DFT results

| formula | theory | interface energy [J/m²] |
|---|---|---|
| Si(111)–MgB₂ interface | r²SCAN | 1.38 |
| Cd₂SeTe(110)–Mg interface | r²SCAN | -0.728 |